First-principles data

| compound | symmetry | system | method | remark | result |
|---|---|---|---|---|---|
| Fm-3m Pt(100)/Pnnm FeAs₂(101) stack | - | - | r2SCAN+rVV10 | this method failed a lab check: work of separation | work of separation W_sep 3.37 J/m^2 |
| RbAlSiO₄ | I-4 | on the lattice of KAlSiO4 | SCAN+rVV10 | - | theoretical lowest direct band-gap energy E_dir 5.341 eV |
| NaMgGa(SO₄)₃ | R3c | - | r2SCAN | - | energy offset between the first and second valence bands 0.00 eV |
| K₃Pu₃TeS₈ | R-3m | - | r2SCAN+rVV10 | - | convex hull distance ΔE_hull 43 meV per atom; energy of cohesion 4.30 eV per atom; ρ_calc 4.86 g/cm³; energy of formation including the spin-orbit interaction -1.553 eV per atom |